## Ga5Nd3O12 garnet
r²SCAN results
volume of the unit cell (Z = 8): 1971 Å³

## Mo4S5Se3 (space group Pm)
LDA results
volume of the unit cell: 215.5 Å³
number of formula units Z: 1

## NaTeO3 (space group Ima2)
r²SCAN results
volume of the unit cell (Z = 8): 629.2 Å³

## Tl2Na3I5 (space group R-3m)
r2SCAN+rVV10 results
volume of the unit cell (hexagonal axes, Z = 3): 1091 Å³

## SnHgSeTe (space group R3m)
SevenNet-l3i5 (machine-learned potential) results
volume of the unit cell (hexagonal axes): 340.2 Å³
number of formula units Z: 3

## GeSi2N2 (space group Cmc21)
r²SCAN results
volume of the unit cell: 285.2 Å³
number of formula units Z: 4

## Pt4Co3W2 (space group C2/m)
HSE06 results
remark: doubtful: the cell isn't fully relaxed
volume of the unit cell: 254.2 Å³
number of formula units Z: 2

## NdLa2Rb3O6 (space group C2/m)
r²SCAN results
volume of the unit cell (Z = 2): 467.3 Å³
volume per atom: 19.47 Å³